First-principles data

| crystal | space group | case | functional | result |
|---|---|---|---|---|
| K2MoF6 | P-3m1 | - | r²SCAN+U | density of states effective mass for electrons 5.1 m0; effective density of states for electrons at room temperature 2.9e+20 cm^-3; energy separation to the next conduction band of the same spin 3.51 eV; E_CBM(opposite spin) − E_CBM 1.04 eV; hole eff. mass 9.9 m0; m*_DOS,h 9.2 m0 |
| W2Co3Al | Cmmm | (001) plane strained biaxially by -3.6%, remaining dimensions unchanged | PET-OMat-S (machine-learned potential) | lowest ω_opt(Γ) (< 0 if imaginary) 71.39 cm^-1 |
| La2Rh4Sn3Bi | P-4m2 | - | r2SCAN meta-GGA | shortest Rh–Sn distance 2.59 Å; shortest Rh–Bi distance 2.69 Å; shortest La–Rh distance 3.47 Å |
| Fe4Co8AlSi3 | R-3m | - | r2SCAN meta-GGA | B0 226 GPa |
| Sr2CaMg5 | I4/mmm | - | r2SCAN meta-GGA | ρλ along the worst axis 15.3 ×10⁻¹⁶ Ω m² |
| ordered Mg0.2Cd0.8Se | I-4 | - | HSE06 hybrid DFT | calculated minimum vertical band gap 1.967 eV |
| AlSi3C3N | P3m1 | temperature: 300 | Boltzmann equation in the hybrid HSE06 | direction-averaged lattice thermal conductivity κ_lat at room temperature from the HSE06 phonon BTE 324.86 W/m-K; lattice contribution to the thermal conductivity at room temperature, minimized over direction (Boltzmann equation, HSE06 hybrid functional) 232.69 W/m-K; ratio of largest to smallest principal lattice thermal conductivity at room temperature from the phonon Boltzmann equation at the HSE06 level 1.59; mean relative phonon linewidth at room temperature (BTE, HSE06) 0.15 %; fractional contribution of the wave-like channel to κph at room temperature (BTE, HSE06 force constants) 0.04 % |
| NiPo | P63/mmc | - | PBEsol+SOC | plasma energy ħω_p along a 4.7 eV; plasma frequency ωp along c 4.9 eV |